GaAs (gallium arsenide) / PBEsol / bulk modulus 70 GPa; vs measured: bulk modulus 75.4 GPa (single crystal, 298 K, from single-crystal elastic constants)
rutile tin dioxide / PBEsol / bulk modulus 192 GPa; vs measured: bulk modulus 218 GPa (rutile, K' assumed 7)
hcp cadmium / PBEsol / bulk modulus 57 GPa; vs measured: bulk modulus 48.8 GPa (hexagonal, single crystal, 300 K, Reuss value from single-crystal elastic constants)
rhombohedral GaAlO$_{3}$ (No. 160) / PBE+D3(BJ) / bulk modulus 106 GPa
trigonal Ir$_{2}$CuAl (No. 156) / PET-OMat-S (machine-learned potential) / bulk modulus 207 GPa
PbFCl-type europium oxychloride (No. 129) / PBE / bulk modulus 61 GPa
orthorhombic Ce$_{3}$ThO$_{8}$ (No. 65) / r2SCAN / bulk modulus 193 GPa
monoclinic GeO$_{2}$ (germanium dioxide) (No. 9) / PBEsol / bulk modulus 25 GPa; vs measured: GeO2 (rutile type, P42/mnm): bulk modulus 250 GPa